DFT results

compound & symmetry & case & theory & ΔE$_{f}$ [eV/atom] \\
\hline
triclinic Ti$_{2}$NbZn$_{2}$ & P-1 & - & r²SCAN & -0.1 \\
orthorhombic Eu$_{3}$BeO$_{5}$ & Pnma & - & r²SCAN & -3.2 \\
tetragonal Ga$_{2}$SnBi$_{2}$ & I4/mmm & - & vdW-DF-cx & 0.1 \\
rhombohedral SrSiF$_{6}$ & R-3 & - & r²SCAN & -3.8 \\
Pd$_{0.254}$Cu$_{0.746}$ & Fm-3m & randomly substituted solid solution & r²SCAN & -0.1 \\
Sc3AgAu & Cmcm & - & r²SCAN & -0.5 \\